Calculated properties

1. Ge3Sn3N8 (Pm): PBEsol+D3 unit-cell volume 201.3 Å³, number of formula units Z 1
2. CsCl-type RuAl: GGA-PBEsol volume of the unit cell (2 atoms) 26.34 Å³
3. Lu2Sc2C3 (I213): r²SCAN+rVV10 unit cell volume 405.2 Å³, number of formula units Z 4
4. K2HfBrI5 (I4mm): PET-MAD-S 1.6 (machine-learned potential) unit cell volume 735.7 Å³, number of formula units Z 2
5. TiAg (Pmma): HSE03 cell volume V (Z = 2) 69.59 Å³
6. InTi4N5 (R-3m): r²SCAN unit cell volume (hexagonal axes, 30 atoms) 303.3 Å³
7. Pt5Zn6 (Immm): r²SCAN unit cell volume 327.6 Å³, number of atoms in the cell 22
8. Fe3Pt5Co2 (P2/m): BEEF-vdW cell volume 140.5 Å³, number of atoms in the cell 10
9. MnPt7 (Fm-3m): r²SCAN conventional cell volume 485.4 Å³, number of atoms in the cell 32
10. In3Al2P2As3 (R3m): r²SCAN volume of the unit cell (hexagonal axes) 752.3 Å³, number of formula units Z 3
11. Li3Au (Fm-3m): MACE-MPA-0 (machine-learned potential) unit cell volume (Z = 4) 250.2 Å³
12. Mn2AlB2 MAB phase (Cmmm): GGA-PBEsol cell volume 88.30 Å³, number of formula units Z 2, volume per atom 8.830 Å³
13. ZrAu (P4/nmm): MS2 volume of the unit cell (Z = 2) 78.05 Å³, volume per atom 19.51 Å³
14. Mg5ZnO6 (P-4m2): GGA-PBEsol unit cell volume (Z = 1) 174.4 Å³
15. Sc5MgBi3 (P63/mcm): r²SCAN unit cell volume 426.2 Å³, number of formula units Z 2
16. Al5BSb6 (P3m1): GGA-PBEsol unit cell volume 329.3 Å³, number of formula units Z 1
17. MgVO2 (C2/m): GGA-PBEsol volume of the unit cell 74.32 Å³, number of atoms in the cell 8
18. TlGa2AlP4 (Pm): GGA-PBE cell volume 180.1 Å³, number of atoms in the cell 8
19. Pb3ZrTi2O9 (Pmm2): GGA-PBEsol cell volume V (Z = 1) 199.8 Å³
20. La6Bi3PTe2 (C2/m): r²SCAN unit cell volume 826.7 Å³, number of formula units Z 2
21. NbZr3N4 (Pmmm): r²SCAN unit cell volume (8 atoms) 93.73 Å³, volume per atom 11.72 Å³
22. NaTa2Sb (P4/nmm): r²SCAN+rVV10 conventional cell volume (Z = 2) 182.2 Å³
23. K4HgP2 (R-3m): GGA-PBEsol conventional cell volume (hexagonal axes, 21 atoms) 732.9 Å³, volume per atom 34.90 Å³
24. ordered SrSe0.75S0.25 (Pm-3m): GGA-PBEsol volume of the conventional unit cell (8 atoms) 232.7 Å³, volume per atom 29.08 Å³
25. BaO (P63mc): SG4 conventional cell volume 189.6 Å³, number of atoms in the cell 8
26. TiO2-II: r²SCAN unit-cell volume 122.6 Å³, number of formula units Z 4
27. NiCr3O6 (P-1): r²SCAN+U cell volume (Z = 8) 772.8 Å³
28. TiFeSi2 (Pbam): r²SCAN cell volume 614.4 Å³, number of atoms in the cell 48
29. fcc Ag: GGA-PBEsol (remark: doubtful) volume of the conventional unit cell 66.57 Å³, number of atoms in the cell 4, volume per atom 16.64 Å³
30. Cu2SiTe3 (Imm2): HSE volume of the unit cell 315.4 Å³, number of atoms in the cell 12
31. SrAl2Te4 (I422): r²SCAN+rVV10 unit cell volume 462.3 Å³, number of atoms in the cell 14
32. CsTlRe2O8 (R-3): r²SCAN+rVV10 unit-cell volume (hexagonal axes) 698.4 Å³, number of atoms in the cell 36